First-principles data

## AgTeS2Br (P21/m)
r2SCAN+rVV10 results
distance to the convex hull: 54 meV/atom
cohesive energy: 2.79 eV per atom
N(E$_{F}$): 0.05 per eV per atom
γ$_{band}$: 0.60 mJ/(mol K²)
crystallographic density D$_{x}$: 4.96 g cm⁻³
ΔH$_{f}$ (incl. SOC): -0.118 eV per atom

## Ba$_{2}$BiCaO$_{6}$ (#148)
r2SCAN results
distance to the convex hull: 69 meV/atom
cohesive energy: 4.80 eV per atom
N(E$_{F}$): 0.60 per eV per atom
γ$_{band}$: 14.0 mJ/(mol K²)
crystallographic density D$_{x}$: 6.36 g cm⁻³
ΔH$_{f}$ (incl. SOC): -2.201 eV per atom

## Cu$_{2}$GeTe$_{3}$ (#44)
r2SCAN+rVV10 results
distance to the convex hull: 15 meV/atom
cohesive energy: 3.40 eV per atom
N(E$_{F}$): 0.15 per eV per atom
γ$_{band}$: 2.16 mJ/(mol K²)
crystallographic density D$_{x}$: 6.11 g cm⁻³
ΔH$_{f}$ (incl. SOC): -0.092 eV per atom
experiment: Cu2GeTe3 (phase not stated): formation enthalpy = -92 kJ/mol (298 K, EMF); Cu2GeTe3 (tetragonal): density = 6.13 g/cm³ (X-ray density, X-ray diffraction)

## Al$_{16}$Fe$_{7}$Zr$_{6}$ (#225)
r2SCAN results
distance to the convex hull: 46 meV/atom
cohesive energy: 4.71 eV per atom
N(E$_{F}$): 0.48 per eV per atom
γ$_{band}$: 32.5 mJ/(mol K²)
crystallographic density D$_{x}$: 5.07 g cm⁻³

## Zr6O (Pnma)
r2SCAN results
distance to the convex hull: 47 meV/atom
cohesive energy: 6.11 eV per atom
N(E$_{F}$): 0.79 per eV per atom
γ$_{band}$: 13.09 mJ/(mol K²)
crystallographic density D$_{x}$: 6.52 g cm⁻³

## GaLa$_{2}$MgSe$_{5}$ (#36)
r2SCAN+rVV10 results
distance to the convex hull: 96 meV/atom
cohesive energy: 4.67 eV per atom
N(E$_{F}$): 0.22 per eV per atom
γ$_{band}$: 4.68 mJ/(mol K²)
crystallographic density D$_{x}$: 5.77 g cm⁻³

## Ga$_{4}$Ge$_{2}$RhSr (#123)
r2SCAN results
distance to the convex hull: 27 meV/atom
cohesive energy: 3.75 eV per atom
N(E$_{F}$): 0.23 per eV per atom
γ$_{band}$: 4.32 mJ/(mol K²)
crystallographic density D$_{x}$: 6.61 g cm⁻³

## In$_{3}$Sr$_{4}$Zn (#123)
r2SCAN results
distance to the convex hull: 34 meV/atom
cohesive energy: 2.43 eV per atom
N(E$_{F}$): 0.56 per eV per atom
γ$_{band}$: 10.64 mJ/(mol K²)
crystallographic density D$_{x}$: 4.85 g cm⁻³

## CoIr$_{2}$W (#38)
r2SCAN results
distance to the convex hull: 36 meV/atom
cohesive energy: 6.97 eV per atom
N(E$_{F}$): 0.50 per eV per atom
γ$_{band}$: 4.68 mJ/(mol K²)
crystallographic density D$_{x}$: 18.98 g cm⁻³
ΔH$_{f}$ (incl. SOC): -0.237 eV per atom

## AlY$_{2}$Zn (#123)
r2SCAN results
distance to the convex hull: 3 meV/atom
cohesive energy: 3.76 eV per atom
N(E$_{F}$): 0.52 per eV per atom
γ$_{band}$: 4.84 mJ/(mol K²)
crystallographic density D$_{x}$: 4.87 g cm⁻³

## Ga$_{3}$LaRu (#221)
r2SCAN results
distance to the convex hull: 99 meV/atom
cohesive energy: 4.28 eV per atom
N(E$_{F}$): 0.25 per eV per atom
γ$_{band}$: 2.95 mJ/(mol K²)
crystallographic density D$_{x}$: 7.04 g cm⁻³

## BaSrFe2O6 (P4/mmm)
r2SCAN+U results
distance to the convex hull: 26 meV/atom
N(E$_{F}$): 0.14 per eV per atom
γ$_{band}$: 3.2 mJ/(mol K²)
crystallographic density D$_{x}$: 6.03 g cm⁻³

## AuCuLaSn$_{2}$ (#129)
r2SCAN results
distance to the convex hull: 0.0 meV/atom
cohesive energy: 4.14 eV per atom
N(E$_{F}$): 0.37 per eV per atom
γ$_{band}$: 4.40 mJ/(mol K²)
crystallographic density D$_{x}$: 9.28 g cm⁻³
ΔH$_{f}$ (incl. SOC): -0.588 eV per atom

## AsVZr (#11)
r2SCAN results
distance to the convex hull: 26 meV/atom
cohesive energy: 5.36 eV per atom
N(E$_{F}$): 0.23 per eV per atom
γ$_{band}$: 1.62 mJ/(mol K²)
crystallographic density D$_{x}$: 7.19 g cm⁻³

## Sr6Ag5 (Immm)
r2SCAN results
distance to the convex hull: 69 meV/atom
cohesive energy: 2.48 eV per atom
N(E$_{F}$): 0.85 per eV per atom
γ$_{band}$: 22.1 mJ/(mol K²)
crystallographic density D$_{x}$: 4.97 g cm⁻³

## InMg$_{2}$Pt$_{2}$ (#127)
r2SCAN results
distance to the convex hull: 73 meV/atom
cohesive energy: 4.14 eV per atom
N(E$_{F}$): 0.24 per eV per atom
γ$_{band}$: 2.85 mJ/(mol K²)
crystallographic density D$_{x}$: 10.48 g cm⁻³
ΔH$_{f}$ (incl. SOC): -0.672 eV per atom